First-principles data

Within DFT (r2SCAN), InGaTeO6 [P321] is found to have a hydrostatic piezoelectric coefficient of 0.0 pC/N, a largest piezoelectric shear coefficient of 2.0 pC/N and a largest coupling of a shear thickness vibration of 0.2 %.